Computed values

According to GGA-PBEsol, CdGeS4Zn (I-4, No. 82) has an electron band mass of 0.20 m_e.
According to DFT-LDA, FeSbY3 (Pm-3m, No. 221) has a D(E) averaged from about 0.2 eV below to about 0.2 eV above EF of 0.963 states/eV per atom.
At the r²SCAN level, non-crystalline Fe64Mo14Cu6B16 (at.%) (remark: a learned potential made the glass) shows a dens. of 7.935 g/cm^3, a ⟨CN⟩ of 12.345, an average bond distance of 2.538 angstrom and a formation energy E_f of 0.134 eV atom⁻¹.
At the HSE06 + spin-orbit coupling level, valence-band holes in AgBaLaO3 (P2_1/m, No. 11) shows a S at carrier concentration 1e+18 cm⁻³ and T = 900 K of 836 μV K⁻¹, a S at carrier concentration 1e+19 cm⁻³ and T = 900 K of 638 μV K⁻¹, a S at carrier concentration 1e+20 cm⁻³ and T = 900 K of 439 μV K⁻¹ and a S at carrier concentration 1e+21 cm⁻³ and T = 900 K of 240 μV K⁻¹.
At the r²SCAN+rVV10 with HSE06 band edges level, a substitutional Ni impurity at the Pt site in F2OPt (Pca2_1, No. 29) (remark: further charges may be stable) shows a number of unpaired spins in charge state 0 of 0.00 and a number of unpaired spins in charge state -2 of 2.
According to r²SCAN, TiW (P2_1/m, No. 11) has a Fermi-level DOS including spin-orbit effects of 1.31 per eV per atom and a spin-orbit-corrected cohesive energy E_coh of 6.09 eV atom⁻¹.
At the r²SCAN level, MgZr2TiN (P4/mmm) shows a principal EFG component Vzz at the Mg site of -0.33 ×10²¹ V/m², a Mg-site field-gradient asymmetry parameter of 0.00, an absolute value of the nuclear quadrupole coupling constant of magnesium of 1.58 MHz, a highest-frequency Mg NQR line of 0.474 MHz, a principal EFG component Vzz at the Zr site of -11.7 ×10²¹ V/m² and a Zr-site field-gradient asymmetry parameter of 0.18.
At the TASK level, ordered Na1.5Li0.5Te (P-4m2, No. 115) shows an orientationally averaged effective hole mass (harmonic average) of 0.920 m_e.
At the r²SCAN+rVV10 with HSE06 band edges level, interstitial O in ilmenite-type TiSnO3 (R-3) (remark: further charges may be stable) shows a ZPL for capture of a valence-band hole (initial charge state -1) of 1.12 eV, a relaxation energy E_rel (hole capture, initial charge -1) of 0.97 eV, an average vibrational quantum for hole capture by a center of charge -1 of 41 meV, a S (Huang–Rhys, lower bound) for h⁺ capture at q = -1 of 23.6 and a classical activation energy for non-radiative capture of a hole by the defect with charge -1 of 0.01 eV.
According to HSE, an As interstitial in ordered GaAs0.75P0.25 (P-43m, No. 215) has a charge-state transition level (+/0) referenced to the VBM of 0.81 eV, a donor ionization energy (+/0) of 0.86 eV, an acceptor ionization energy (0/-) of 1.07 eV and a charge-state transition level (0/-) under the CBM of 0.60 eV.
At the r²SCAN + spin-orbit coupling level, valence-band holes in Ba7F8In2Se6 (C2/m, No. 12) shows a S at carrier concentration 1e+18 cm⁻³ and T = 300 K of 548 μV K⁻¹, a S at carrier concentration 1e+19 cm⁻³ and T = 300 K of 350 μV K⁻¹, a S at carrier concentration 1e+20 cm⁻³ and T = 300 K of 156 μV K⁻¹ and a S at carrier concentration 1e+21 cm⁻³ and T = 300 K of 45 μV K⁻¹.
At the r²SCAN + spin-orbit coupling level, electrons in Ti2GeO6 (Ibam) shows a S at carrier concentration 1e+18 cm⁻³ and T = 600 K of -776 μV K⁻¹, a S at carrier concentration 1e+19 cm⁻³ and T = 600 K of -578 μV K⁻¹, a S at carrier concentration 1e+20 cm⁻³ and T = 600 K of -382 μV K⁻¹ and a S at carrier concentration 1e+21 cm⁻³ and T = 600 K of -202 μV K⁻¹.